bismuth oxide BiO₂ (C2/c, #15) / r²SCAN / rigidity modulus 46 GPa / E 115 GPa
double perovskite Ba₂ZnMoO₆ / r²SCAN+U / rigidity modulus 63 GPa / E 164 GPa
calcium gallium oxide CaGa₄O₇ (C2/c, #15) / r²SCAN / rigidity modulus 37 GPa / E 99 GPa
brizziite (NaSbO₃) / r²SCAN / rigidity modulus 42 GPa / E 108 GPa
K-Pd-Bi compound K₂PdBi₂ (Cmcm, #63) / r²SCAN+rVV10 / rigidity modulus 10.6 GPa / E 27.0 GPa / Poisson's ratio σ 0.27 / calculated density 6.00 g/cc / bulk modulus −V(∂P/∂V) 19.6 GPa / universal elastic anisotropy index 0.53
Rb2Sn2O3 (R-3m) / r²SCAN / rigidity modulus 23 GPa / E 54 GPa
Hf-Nb-Fe compound HfNb₂Fe₉ (R-3m, #166) / r²SCAN / rigidity modulus 94.7 GPa / E 239 GPa / Poisson's ratio σ 0.26 / calculated density 8.87 g/cc / bulk modulus −V(∂P/∂V) 169 GPa / universal elastic anisotropy index 0.10
Y-Pt-Al compound Y₃Pt₄Al₄ (Immm, #71) / r²SCAN / rigidity modulus 34.7 GPa / E 95.4 GPa / Poisson's ratio σ 0.37 / calculated density 9.21 g/cc / bulk modulus −V(∂P/∂V) 126 GPa / universal elastic anisotropy index 1.9
magnesium palladium silicide Mg₅Pd₁₀Si₁₆ (F-43m, #216) / r²SCAN / rigidity modulus 65.7 GPa / E 168 GPa / Poisson's ratio σ 0.28 / calculated density 5.46 g/cc / bulk modulus −V(∂P/∂V) 125 GPa / universal elastic anisotropy index 0.03
Ag2Ni3F8 (C2/m) / r²SCAN+U / rigidity modulus 16.1 GPa / E 44.8 GPa / Poisson's ratio σ 0.39 / calculated density 5.11 g/cc / bulk modulus −V(∂P/∂V) 66.6 GPa / universal elastic anisotropy index 1.2
Hf2MnAl (P4/mmm) / r²SCAN / rigidity modulus 76.4 GPa / E 195 GPa / Poisson's ratio σ 0.28 / calculated density 10.7 g/cc / bulk modulus −V(∂P/∂V) 144 GPa / universal elastic anisotropy index 0.34
Na2Ca(SO4)2 (C2/c) / r²SCAN / rigidity modulus 29 GPa / E 72 GPa
La₅N₄F (Immm, #71) / r²SCAN / rigidity modulus 60.9 GPa / E 155 GPa / Poisson's ratio σ 0.28 / calculated density 6.94 g/cc / bulk modulus −V(∂P/∂V) 116 GPa / universal elastic anisotropy index 0.10
Mg₂Co₅GeB₂ (P4/mbm, #127) / r²SCAN / rigidity modulus 106 GPa / E 263 GPa
Cu₂PdAsSe₄ (I-4, #82) / r²SCAN / rigidity modulus 13.3 GPa / E 37.5 GPa / Poisson's ratio σ 0.41 / calculated density 5.87 g/cc / bulk modulus −V(∂P/∂V) 68.5 GPa / universal elastic anisotropy index 1.1
Zr-Nb-Fe compound ZrNb₃Fe₈ (R3m, #160) / r²SCAN / rigidity modulus 90.8 GPa / E 229 GPa / Poisson's ratio σ 0.26 / calculated density 8.08 g/cc / bulk modulus −V(∂P/∂V) 160 GPa / universal elastic anisotropy index 0.07